We ran r2SCAN meta-GGA on monoclinic CuPt$_2$S$_4$ (P2/m) and found that its bulk modulus K is 101 GPa.